Calculated properties

ordered K1.5Na0.5Se (space group No. 72)
functional: HSE
calculated smallest direct gap: 2.96 eV
calculated E_gap with SO coupling: 2.88 eV

silicon(111) contacted by ScPd3
functional: r²SCAN
specific interface energy γ_i: 0.13 J/m2

ScSbSe (space group No. 129)
functional: r²SCAN
average partial charge on scandium by Bader partitioning: 1.65 e
average partial charge on antimony by Bader partitioning: -0.22 e
average partial charge on selenium by Bader partitioning: -1.43 e

Ba3SrNi (space group Cc)
functional: r2SCAN+rVV10
bulk modulus B: 11 GPa

Ba3Ir4Sn4 (space group I-43m)
functional: PBEsol + spin-orbit coupling
plasma energy ħω_p: 2.3 eV
r.m.s. band velocity at the Fermi level: 0.28 ×10⁶ m/s
N_↑(E_F) + N_↓(E_F): 0.66 per eV per atom
λ: 0.42
transport EPC parameter: 0.41
λ_tr-weighted median phonon energy: 11 meV

CsAgPuBr5 (space group C2/c)
functional: r2SCAN+rVV10
Ag–Br nearest-neighbor distance: 2.67 Å
Pu–Br nearest-neighbor distance: 2.86 Å
Cs–Br nearest-neighbor distance: 3.53 Å

Cu2ZnSnS4 (space group Pmn21), Er substitutional on Cu
functional: HSE
remark: further charges may be stable; 4f levels left out
E(2+/0) - E_VBM: 0.63 eV
E_CBM - E(2+/0): 0.59 eV

ZnGe(SO4)3 (space group No. 161)
functional: r²SCAN
remark: signs depend on the cell's orientation
linear electrooptic coefficient r33 (electronic only): -0.43 pm/V
linear electrooptic coefficient r22 (electronic only): -0.47 pm/V
linear electrooptic coefficient r13 (electronic only): -0.02 pm/V
linear electrooptic coefficient r51 (electronic only): -0.02 pm/V

Cu2MnO5 (space group No. 12)
functional: r²SCAN
mean Mn spin magnetic moment including the spin polarization it induces: 0.79 Bohr magnetons

DyTiO3Cl (space group No. 12), at a temperature of 600 K
functional: r²SCAN
median phonon group velocity (heat-carrying modes, κ_max direction): 2.2 km/s
median lifetime of phonons carrying heat along the best-conducting direction: 2.2 ps

Sc3OsZn2 (space group No. 65)
functional: r²SCAN
400–700 nm absorption cross section per volume of a sphere in water in the small-particle limit: 12 μm²/μm³
700–1350 nm absorption cross section per volume of a sphere in water in the small-particle limit: 8.6 μm²/μm³

HfV2C2 (space group No. 156), using the HfTi2C2 cell parameters
functional: GGA-PBEsol
total magnetic moment per atom: 0.11 μB per atom